First-principles data

Pt<sub>2</sub>CuF<sub>12</sub> [P-1] by r2SCAN+U+rVV10 => plasma frequency 0.61 eV, rms Fermi velocity 0.62 ×10⁵ m/s, resistivity times mean free path 88.7 ×10⁻¹⁶ Ω m², lowest plasma frequency 0.47 eV, highest plasma frequency 0.73 eV, resistivity times mean free path along best axis 64.4 ×10⁻¹⁶ Ω m²
SrLaAgTe2Se [Cmcm], at 300 K by r2SCAN+rVV10 => cubic forces at classical thermal displacements percent of harmonic 21, four phonon percent of heat carrying phonons scattering 11, tunnelling percent of conductivity 9